Simulation summary

At the PBEsol level, the sodium iridium selenide NaIrSe2 (R3m) shows a unit cell volume (hexagonal axes, Z = 3) of 248.4 Å³ and a volume per atom of 20.70 Å³.